Computed values

* CuGaGeTe4 (space group I-4): r²SCAN and r²SCAN+rVV10 ε_inf 13.0, ionic dielectric constant 2.03, refractive index n 3.60, birefringence 0.026, reflectivity below the band gap 0.320, optical polarizability 38.7 Å³ per formula unit
* huanzalaite (MgO4W): BLYP ε_inf 4.29
* BaMnO8Se2 (space group R-3): r²SCAN+U and HSE06 ε_inf 3.00, ionic dielectric constant 5.89, refractive index n 1.73, birefringence 0.041, reflectivity below the band gap 0.072, optical polarizability 16.3 Å³ per formula unit
* Sr4SnO6 (space group R-3c): HSE06 ε_inf 3.48, refractive index n 1.86, birefringence 0.035, reflectivity below the band gap 0.091, optical polarizability 18.4 Å³ per formula unit
* Al2Cl8Ti (space group C2/c): HSE06 ε_inf 2.71, refractive index n 1.64, birefringence 0.070, reflectivity below the band gap 0.059, optical polarizability 24.4 Å³ per formula unit
* Ca8N4Pt (space group F-43m): HSE06 ε_inf 10.9, refractive index n 3.30, birefringence 0.000, reflectivity below the band gap 0.286, optical polarizability 53.7 Å³ per formula unit
* B1 BrLi: r2SCAN ε_inf 3.22, ionic dielectric constant 11.1, refractive index n 1.79, birefringence 0.000, reflectivity below the band gap 0.081, optical polarizability 4.17 Å³ per formula unit; vs measured: electronic permittivity 3.2 (square of refractive index), refractive index 1.778 (cubic, single crystal, at 1000 nm, 298 K)
* SrMnSbF (space group P4/nmm): HSE06 ε_inf 6.77, refractive index n 2.60, birefringence 0.587, reflectivity below the band gap 0.198, optical polarizability 13.9 Å³ per formula unit
* Bi2LaO7Ta (space group Imma): HSE06 ε_inf 5.40, refractive index n 2.32, birefringence 0.054, reflectivity below the band gap 0.159, optical polarizability 23.4 Å³ per formula unit
* AlB2FeO6 (space group R-3): HSE06, on the structure from r²SCAN+U ε_inf 3.64
* Ba4InNbO8 (space group Cmmm): HSE06 ε_inf 3.99, refractive index n 2.00, birefringence 0.022, reflectivity below the band gap 0.111, optical polarizability 27.6 Å³ per formula unit
* GeO5W (space group I-4): r2SCAN ε_inf 4.82, min ω_opt(Γ) -39 cm^-1, maximum zone-center phonon frequency with LO-TO splitting 1060 cm^-1, largest principal Born effective charge of W 12.01 e, largest principal refractive index 2.20
* AgMgInSe3 (space group Cm): r²SCAN and r²SCAN+rVV10 ε_inf 6.38, ionic dielectric constant 2.68, refractive index n 2.53, birefringence 0.057, reflectivity below the band gap 0.187, optical polarizability 24.9 Å³ per formula unit
* Cl3Y2 (space group C2/m): r²SCAN and r²SCAN+rVV10 ε_inf 6.63, ionic dielectric constant 3.13, refractive index n 2.57, birefringence 0.641, reflectivity below the band gap 0.194, optical polarizability 19.9 Å³ per formula unit
* tetragonal Ba2CoO7Si2: HSE06, on the structure from r²SCAN+U ε_inf 2.88
* SrC2-II (space group C2/c): r2SCAN ε_inf 3.36, ionic dielectric constant 5.13, refractive index n 1.83, birefringence 0.086, reflectivity below the band gap 0.086, optical polarizability 6.07 Å³ per formula unit